Simulation summary

amorphous Ta₀.₂₈₅₇O₀.₇₁₄₃, substitutional chromium impurity at the tantalum site (Cr_Ta), mean over sites; DFT-HSE06 (remark: this method failed its lab check; a learned potential made the glass); (2-/3-) triple acceptor level above the valence band: 3.95 eV; (2-/3-) triple acceptor level below the conduction band: 0.94 eV; (0/2-) transition level above the valence band: 2.10 eV; (0/2-) transition level below the conduction band: 2.78 eV
YNiC2 [Amm2]; rev-vdW-DF2; ΔEf: -0.42 eV per atom
orthorhombic Co₂Te₂BrCl [Pmm2, no. 25]; r2SCAN+rVV10; NN Co–Cl separation: 2.32 angstrom; NN Co–Br separation: 2.41 angstrom; NN Co–Te separation: 2.50 angstrom
rhombohedral CdZn₃SeTe₃ [R3m, no. 160], substitutional iodine impurity at the tellurium site (I_Te) (site 3 of 3), 1 in 12; DFT-HSE06 (remark: doubtful: it includes the strain energy of another functional's geometry); substitution energy E_sub: 1.60 eV
triclinic intermetallic Ti₃Pd₄Au₂ [P-1, no. 2]; DFT-r2SCAN; Ti 3d partial density of states at the Fermi level per eV per Ti atom: 1.06; Pd 4d partial density of states at the Fermi level per eV per Pd atom: 0.13; Au 5d partial density of states at the Fermi level per eV per Au atom: 0.075
orthorhombic strontium silver tin sulfide (SrAg₂SnS₄) [I222, no. 23], -0.8% uniaxial strain along [010]; DFT-PBEsol; total energy per atom referenced to zero strain: 0.164 meV/atom; σ (uniaxial, tension positive): -0.227 GPa
orthorhombic intermetallic AuCu₄In [Cmmm, no. 65]; HSEsol; density of states within about 0.2 eV of the Fermi energy: 0.243 states/eV per atom
triclinic intermetallic Ni₂PdPt₅ [P1, no. 1]; DFT-r2SCAN; density of states at the Fermi level with spin-orbit coupling: 1.03 per eV per atom
Yb4As2O [I4/mmm], electrons; r2SCAN with spin–orbit coupling (remark: The undoped crystal's own electrons and holes change the coefficient by 10 μV/K or more up to 10²⁰ per cm³ at 300 K, up to 10²¹ at 600 K and up to 10²¹ at 900 K, and the second set's often at heavier doping and lower temperature too. Those values hang on the overlap, and on giving electrons and holes the same relaxation time. r2SCAN can close a real gap); Seebeck coefficient (1e+18 cm⁻³ doping, 600 K): -114 uV/K; Seebeck coefficient (1e+19 cm⁻³ doping, 600 K): -114 uV/K; Seebeck coefficient (1e+20 cm⁻³ doping, 600 K): -113 uV/K; Seebeck coefficient (1e+21 cm⁻³ doping, 600 K): -96 uV/K
LiMn(HPO4)2 [P21212]; r2SCAN+U; mean atomic volume: 10.1 A^3/atom
Y4IrSn3 [Pmm2]; DFT-r2SCAN; ρλ along the worst axis: 53.9 ×10⁻¹⁶ Ω m²
FeSi-type ruthenium monosilicide [P2₁3, no. 198], (1 1 0) surface plane; DFT-r2SCAN; E_surf: 2.38 J m-2
tetragonal intermetallic NbRhPtAg [I-4m2, no. 119]; DFT-PBEsol; lowest optical phonon frequency at Γ (imaginary shown as negative): 133.3 cm^-1; phonon-limited in-plane resistivity ρab at 300 K: 11.94 micro-ohm cm; ρph(300 K) along c: 7.461 micro-ohm cm; e-ph coupling constant: 0.204; electron mean free path λ (300 K): 12.37 nm
Pt4Cu [I4/m]; DFT-PBEsol; lowest optical phonon frequency at Γ (imaginary shown as negative): 103.7 cm^-1
Ti [P6/mmm], +2.4% uniaxial strain along [1-100]; GFN1-xTB (tight binding); lowest optical phonon frequency at Γ (imaginary shown as negative): -44.58 cm^-1
Rb3Pu2HfS6 [C2/m]; DFT-HSE06; calculated Eg: 0.00 eV